Calculations on Tl2TeO3 [P21/c] with r2SCAN+rVV10 with HSE06 band edges yield an EC − EF at the n-type dopability limit of 0.67 eV. With r2SCAN+rVV10 with HSE06 band edges, we obtain for Cl8CsH2Sb [#2] (remark: only lower bounds) an EC − EF at the n-type dopability limit of 0.30 eV. With r2SCAN with HSE06 band edges, we obtain for CdMgO2 [#160] an EC − EF at the n-type dopability limit of -1.69 eV.